| Crystal | Symmetry | Method | Result |
|---|---|---|---|
| CoTi4(PO4)6 | R-3 | r2SCAN+U | unit cell volume (hexagonal axes, 105 atoms) 1315 Å³ |
| ZnSb2O4 | Pnma | r2SCAN+rVV10 | unit cell volume (Z = 4) 426.2 Å³ |
| PbSn2Si5 | No. 6 | PET-OMat-S (machine-learned potential) | volume of the conventional unit cell (Z = 1) 210.0 Å³ |
| LaAsS2 | No. 8 | PBEsol | volume of the conventional unit cell 466.2 Å³; number of atoms in the cell 16 |
| Hg2PCl | No. 160 | PET-OMat-S (machine-learned potential) | volume of the conventional unit cell (hexagonal axes, 12 atoms) 360.5 Å³; volume per atom 30.04 Å³ |
| Al2Fe2Mn2MoTa | No. 166 | r2SCAN | cell volume (hexagonal axes) 324.7 Å³; number of atoms in the cell 24 |
| NaPH | P1 | r2SCAN | cell volume V (6 atoms) 116.2 Å³ |
| Ge7C | P-43m | r2SCAN | cell volume V (8 atoms) 158.2 Å³ |
| titanium (Ti) | No. 225 | rev-vdW-DF2 | unit cell volume 68.09 Å³; number of atoms in the cell 4; volume per atom 17.02 Å³ |
| half-Heusler lithium zinc arsenide | No. 216 | PBE+D3(BJ) | volume of the conventional unit cell 202.6 Å³; number of formula units Z 4; volume per atom 16.88 Å³ |
| Sr2TeS | No. 166 | r2SCAN | unit-cell volume (hexagonal axes) 776.4 Å³; number of formula units Z 6; volume per atom 32.35 Å³ |
| HfSSe | No. 160 | PBE+D3(BJ) | unit cell volume (hexagonal axes, Z = 3) 204.6 Å³; volume per atom 22.73 Å³ |
| trirutile-type V2LiF6 | - | r2SCAN+U+rVV10 | volume of the unit cell 199.4 Å³; number of formula units Z 2; volume per atom 11.08 Å³ |
| LaMg2 | No. 71 | r2SCAN | unit cell volume (Z = 2) 166.9 Å³ |
| AgY2I2 | No. 164 | PBE | cell volume V 177.5 Å³; number of atoms in the cell 5 |
| Al10Hg2Mn7 | No. 129 | r2SCAN | unit-cell volume (Z = 2) 581.0 Å³ |